Computed values

- Ca₂ZrMoO₆ (space group P2₁/c, monoclinic): r2SCAN+U rms vibrational amplitude of Ca in the a direction at 298 K 0.082 angstrom, root-mean-square displacement of calcium atoms along b at 298 K 0.078 angstrom, rms vibrational amplitude of calcium in the c direction at 298 K 0.089 angstrom, rms vibrational amplitude of Zr in the a direction at 298 K 0.060 angstrom, root-mean-square displacement of zirconium atoms along b at 298 K 0.056 angstrom, rms vibrational amplitude of zirconium in the c direction at 298 K 0.060 angstrom
- KHfS2F (space group P21/m), Hf vacancy: r2SCAN with HSE06 band edges triple donor level (+3/+2) above E_v 0.06 eV, triple donor level (+3/+2) below E_c 2.69 eV, transition level (-2/-4) above E_v 2.26 eV, transition level (-2/-4) below E_c 0.49 eV
- Si₇C (space group P4̄3m, cubic): HSE06 heat of formation 0.20 eV/atom
- BaSiF₆ (space group R3̄m, rhombohedral), Cr at the Si position: r2SCAN with HSE06 band edges PL band width W(300 K) for electron capture by the 0 state 0.77 eV